DFT results

Q: What does r2SCAN with the gap of HSE06, with independent particles give for LiLuTi2O6 (R3, #146)?
A: The largest principal static electronic refractive index n(0) is 2.13 and the single-oscillator energy E0 is 8.4 eV.

Q: What does r2SCAN+rVV10 with the gap of HSE06, with independent particles give for orthorhombic MgGeN2 (Pna21)?
A: The largest principal static electronic refractive index n(0) is 2.10 and the single-oscillator energy E0 is 8.8 eV.